Simulation summary

crystal  symmetry  system  observed  theory  remark  result
Sr₅Sn₂P₆  Pbam  electron carriers  -  HSE06 + spin-orbit coupling  -  S at carrier concentration 1e+18 cm⁻³ and T = 300 K -323 μV K⁻¹; S at carrier concentration 1e+19 cm⁻³ and T = 300 K -148 μV K⁻¹; S at carrier concentration 1e+20 cm⁻³ and T = 300 K -61 μV K⁻¹
ZnC₂O₄N₄H₆  Pc  -  -  r²SCAN+rVV10  -  √⟨u_a²⟩ of O at 298 K 0.147 Å; square root of the b-axis mean-square displacement of O at 298 K 0.139 Å; rms vibrational amplitude of oxygen in the c direction at 298 K 0.131 Å; √⟨u_a²⟩ of N at 298 K 0.130 Å; square root of the b-axis mean-square displacement of N at 298 K 0.118 Å; rms vibrational amplitude of nitrogen in the c direction at 298 K 0.133 Å
PrNiIn  P6̄2m  -  -  r2SCAN meta-GGA  -  one-dimensional r.m.s. amplitude of vibration of praseodymium atoms at 0 K 0.038 Å; one-dimensional r.m.s. amplitude of vibration of nickel atoms at 0 K 0.051 Å; one-dimensional r.m.s. amplitude of vibration of indium atoms at 0 K 0.040 Å
ZnRh₂SnO₆  C2/m  -  -  r²SCAN+rVV10  -  average volume per atom 11.9 Å^3/atom
Sn₄S₇Se  R3m  external pressure of 3 GPa  -  r2SCAN meta-GGA  -  volume change -5.834 %
fcc Ag (110) on top of cubic ZnAl₂O₄ (110)  -  -  -  r²SCAN+rVV10  this method failed a lab check: work of separation  work of separation (WoS) 0.935 J/m2
BaCuSbH  P4/nmm  -  -  r²SCAN+rVV10  -  average volume per atom 21.9 Å^3/atom
Y₄PtPSe₂  P2/m  -  -  r2SCAN meta-GGA  metallic, and in good metals electrons carry most of the heat  B/G 1.97; longitudinal acoustic velocity 4.52 km s⁻¹; shear-wave speed c_s 2.49 km s⁻¹; Debye velocity 2.77 km s⁻¹; Θ_D 286 K; minimum lattice contribution to the thermal conductivity 0.63 W/m-K
Fm-3m Pd(110) on F-43m GaAs(110)  -  -  -  r²SCAN+rVV10  -  shortest nearest-neighbour distance across the interface 2.43 Å; potential step due to the interface dipole 0.15 eV
Ca₃P₄O₁₃  C2/c  -  -  r2SCAN meta-GGA  -  energy spacing of the two uppermost valence bands 0.00 eV
SrMo₃O₁₀  P2₁/c  -  -  r²SCANh  -  computed bandgap energy 3.48 eV
Te₂Se  -  two-dimensional (2D) nanosheet, 2L, parallel, top-layer Te over bottom-layer Se  -  DFT-LDA  -  binding energy per unit area between the two layers 0.144 J/m2
Pd₂AgAu₃  Fddd  -  -  r2SCAN meta-GGA  -  B_0 156 GPa
ThPa₃O₈  R3̄m  -  -  r2SCAN meta-GGA  -  Th-site V_zz 7.54 ×10²¹ V/m²; EFG asymmetry parameter η at the Th site 0.00; absolute value of the nuclear quadrupole coupling constant of thorium 567 MHz; max. NQR freq. (Th) 170 MHz
RbAgMgCl₄  I4mm  -  -  rSCAN  -  enthalpy of formation -1.63 eV/atom
amorphous tin gallium aluminum oxide (Ga/(Sn+Ga+Al) = 0.22, Al/(Sn+Ga+Al) = 0.2)  -  -  -  r²SCAN+rVV10  a learned potential made the glass  mean Born effective charge (BEC) on aluminum atoms 2.98 e; mean Born effective charge (BEC) on gallium atoms 3.08 e; mean Born effective charge (BEC) on oxygen atoms -2.03 e; mean Born effective charge (BEC) on tin atoms 4.04 e
Sr₄RhTaO₈  Cmmm  V_Rh, at the allowed chemical potentials that minimize its formation energy  -  r²SCAN with HSE06 band edges  further charges may be stable  formation energy with the Fermi level at midgap 0.34 eV
SrBeF₄  P2₁/c  -  -  r2SCAN meta-GGA  -  elastic stiffness constant C44 28.4 GPa; elastic stiffness constant C55 19.1 GPa; elastic stiffness constant C66 38.8 GPa; elastic stiffness constant C15 -9.8 GPa; elastic stiffness constant C25 1.2 GPa; elastic stiffness constant C35 -7.4 GPa
Nd₂Ni₂Cd  P4/mbm  -  -  r2SCAN meta-GGA  -  Nd 5d electron count per atom (filled states) 2.5; barycentre of the filled part of the Nd 5d band referenced to the Fermi energy -2.02 eV; Ni 3d electron count per atom (filled states) 8.9; barycentre of the filled part of the Ni 3d band referenced to the Fermi energy -1.67 eV; Cd 4d electron count per atom (filled states) 9.9; barycentre of the filled part of the Cd 4d band referenced to the Fermi energy -8.90 eV
a-LaO (atomic ratio La:O = 40:60)  -  Ba_La, averaged over sites  -  r2SCAN meta-GGA  the same calculation in HSE06 failed its lab check; a learned potential made the glass  (−1/0) charge transition level above the VBM 0.27 eV
L12 VRh₃ (100) on top of tetragonal BaTe₂ (101)  -  -  -  r²SCAN+rVV10  -  shortest nearest-neighbour distance across the interface 2.61 Å; potential step due to the interface dipole 0.481 eV
NiS₂  Pnnm  double counting: fixed, bands: r2scan, kelvin: 600  NiS2 (pyrite, Pa-3): band gap 0.3 eV  r²SCAN+DMFT at 600 K with a fixed double counting, paramagnetic  -  band gap of the paramagnetic state from DMFT 0.0 eV; largest long-lived local moment along one axis in paramagnetic DMFT 0.47 μB; largest equal-time local moment ⟨m_z²⟩^(1/2) from dynamical mean-field theory (DMFT) 1.12 μB
La3HfAs4  Cmmm  -  -  r²SCAN+rVV10  -  elastic stiffness constant C44 36.0 GPa; elastic stiffness constant C55 86.5 GPa; elastic stiffness constant C66 37.0 GPa
YHf₂N₃  P3̄m1  -  -  the bands' velocities (r²SCAN, with PBEsol's spin-orbit correction)  -  ħω_p (r2SCAN, incl. any SOC correction) 6.79 eV
InP  -  Pᵢ  -  r²SCAN+rVV10 with HSE06 band edges  -  zero-phonon line energy E_ZPL for capture of a hole by the defect with charge 0 0.71 eV; d_FC (hole capture, initial charge state 0) 0.60 eV; ⟨ħω⟩ (h⁺ capture, initial q = 0) 21 meV; classical barrier for nonradiative hole capture in charge state 0 0.00 eV
CuBS2  I-42d  electrons  -  PBEsol on HSE06 bands + spin-orbit coupling  -  DOS effective mass including valley degeneracy at room temperature 0.43 mₑ; band-edge effective density of states at room temperature 0.70 ×10¹⁹ per cm³; modelled thermopower at room temperature for a carrier density of 1 × 10¹⁸ cm⁻³ -340 μV K⁻¹; PF_max (model, 300 K) 26 μW/(cm K²); high-frequency relative permittivity 7.30; static dielectric constant ε_0 8.5
Mg₃ZnSe₄  P4̄3m  Al_Mg, at the allowed chemical potentials that minimize its formation energy  -  r²SCAN+rVV10 with HSE06 band edges  -  formation energy with the Fermi level at midgap -0.46 eV
Ba₄SeS₃  Cmmm  N_S, Wyckoff 2d, x = 0, y = 0, z = 0.5, most favourable chemical potentials for this defect  -  r²SCAN+rVV10 with HSE06 band edges  -  formation energy with the Fermi level at midgap 1.53 eV
NbNi  Pmma  -  -  DFT (PBEsol)  -  average DOS within approximately ±0.4 eV of the Fermi level 0.986 states/eV per atom
CuAl  Cm  -  -  r2SCAN meta-GGA  -  elastic stiffness constant C11 204 GPa; elastic stiffness constant C12 98.5 GPa; elastic stiffness constant C13 87.2 GPa; elastic stiffness constant C22 187 GPa; elastic stiffness constant C23 92.1 GPa; elastic stiffness constant C33 204 GPa
LaVF₆  Fm3̄m  -  -  r²SCAN+U  -  site-resolved magnetic moment (V) 1.55 μB
Ba₂ZnTeO₆  Fm3̄m  -  -  r²SCAN + spin-orbit coupling  -  thermoelectric power of the undoped crystal at 900 K -695 μV K⁻¹